First-principles data

V8Rh in I4/mmm, +2.4% uniaxial strain along [001]
functional: PET-OMat-S (machine-learned potential)
lowest optical phonon at the zone centre (negative if imaginary): 140.0 cm⁻¹

Cd3O2S in Cc, monoclinic, substitutional Mn on the Cd site, site 4a at 0.06 0.23 0.51
functional: r2SCAN with HSE06 band edges
transition level above valence band (+3/+2): 0.21 eV
transition level below conduction band (+3/+2): 0.94 eV
transition level above valence band (+2/+1): 0.45 eV
transition level below conduction band (+2/+1): 0.70 eV
transition level above valence band (+1/0): 0.96 eV
transition level below conduction band (+1/0): 0.18 eV

CoF8Sb2 in C2/m, monoclinic
functional: r2SCAN+U+rVV10 shifted to the HSE06 gap
refractive index at long wavelengths: 1.61
electronic permittivity: 2.58
refractive index at 589 nm: 1.63
birefringence at long wavelengths: 0.068
birefringence at 589 nm: 0.075
Abbe number: 34

R-3c aluminum fluoride (01-12) on top of P2/c indium tantalate (010)
functional: r2SCAN+rVV10
work of separation: 0.974 J/m²
shortest distance across: 1.93 Å
interface dipole: 2.59 eV

Sc5Zr3 in Pmm2, orthorhombic
functional: DFT-r2SCAN
mean Bader charge (Sc): 0.57 e
mean Bader charge (Zr): -0.79 e

F6Mg2Mn in P42/mnm, tetragonal
functional: DFT-HSE06
computed band gap: 5.48 eV

alpha-SeSn
functional: r2SCAN+rVV10 and r2SCAN
electron Frohlich coupling: 0.411
electron polaron binding: 9.0 meV
electron polaron mass: 0.24 m_e
hole Frohlich coupling: 0.500
hole polaron binding: 11 meV
hole polaron mass: 0.35 m_e

DyAg(C2O4)(SO4)·H2O in C2/m, monoclinic
functional: r2SCAN+rVV10 shifted to the HSE06 gap
remark: 4f levels left out
onset of direct absorption at 1 per μm: 4.66 eV
computed onset above band gap: 0.03 eV
onset of direct absorption at 10 per μm: 4.84 eV
direct absorption at 589 nm: 0.00 per μm
efficiency of an ideal solar cell 0.5 μm thick by direct absorption: 0.0 %